Computed values

Ca1 P1 Zn1 in C2/m, +2% [010] uniaxial strain / HSE06 / longest Ca–neighbour distance in the first coordination sphere: 3.262 Å / average transverse strain: -0.564 %